DFT results

| compound | symmetry | method | highest polar longitudinal frequency [cm-1] |
|---|---|---|---|
| SiP2O7 (silicon diphosphate) | P63/m, No. 176 | r²SCAN | 1291 |